Computed values

## Ag9 Pd2 Pt1 (space group P4/mmm, No. 123)
r2SCAN results
energy above the hull (EAH): 11 meV/atom
E_coh per atom: 3.36 eV per atom
density of states at the Fermi level: 0.29 per eV per atom
bare electronic specific heat coefficient γ: 8.3 mJ/(mol K²)
density ρ: 11.49 g cm⁻³
heat of formation with spin-orbit effects included: -0.046 eV per atom